Computed values

[r2SCAN+rVV10] C18H14ClP [P-1, #2]: effective mass of electrons at an angle of 20° to [1−11] = 3.0 m_0, effective mass of electrons at an angle of 20° to [111] = 5.0 m_0, effective mass of electrons at an angle of 18° to [11−1] = 5.9 m_0